First-principles data

Ag2 Al1 In1 Te4 in I-4, no. 82 by PBEsol → enthalpy of formation -0.26 eV atom⁻¹
Ba1 S2 Sr1 in R-3m, no. 166 by HSEsol → enthalpy of formation -2.35 eV atom⁻¹
In2 S1 Se3 Zn1 in Amm2, no. 38 by r2SCAN → m_e* 0.16 m_e
Ag1 Br5 La2 S1 in Cm, no. 8 by r2SCAN → volume per atom 29.4 Å^3/atom
Al2 Ba1 S2 Se2 in C2, no. 5 by HSE06 → calculated energy gap 4.47 eV
N3 V1 Zr2 in I4/mmm, no. 139 by MACE-MPA-0 (machine-learned potential) (remark: not the ground state) → Voigt–Reuss–Hill shear modulus 110.3 GPa, Hill-averaged Young's modulus 286.5 GPa, elastic tensor component C11 399.2 GPa, elastic tensor component C12 170.6 GPa, elastic tensor component C13 150.0 GPa, elastic tensor component C33 398.6 GPa
Fe2 Ni2 O5 in C2/m, no. 12 by r²SCAN+U → maximum on-site magnetic moment 3.92 μB, saturation magnetisation μ_0M_s 0.00 T, energy change from FM to the most stable non-FM ordering -164 meV per magnetic atom
LiRhBe4 in F-43m by PBE → volume per atom 9.4 Å^3/atom